Computed values

Cs3Ru2Cl9 (space group P63/mmc, #194) by r²SCAN+rVV10 -> formation energy from the elements -1.6 eV/atom
Y2Te3 (space group C2/m, #12) by r²SCAN+D4 -> formation energy from the elements -1.6 eV/atom
K3V5O14 (space group P-1, #2) by r2SCAN -> formation energy from the elements -2.5 eV/atom
ThCu4Al8 (space group I4/mmm) by r2SCAN -> formation energy from the elements -0.3 eV/atom